Computed values

Al2Fe3W2 (space group R3m, No. 160)
functional: r²SCAN
calculated band gap: 0.2 eV

SnAu2MgCa (space group I-4m2, No. 119)
functional: r²SCAN
density of states within about 0.2 eV of the Fermi energy: 0.512 states/eV per atom

Ru4GdB4 (space group I4_1/acd, No. 142)
functional: r²SCAN
average Bader volume per Gd atom: 14.8 Å³
average Bader volume per Ru atom: 14.6 Å³
average Bader volume per B atom: 7.9 Å³

Cs2CdBrCl3 (space group Immm)
functional: r2SCAN+rVV10
effective electron mass in the b direction: 0.38 mₑ
electron effective mass along a: 0.42 mₑ
effective electron mass in the c direction: 1.1 mₑ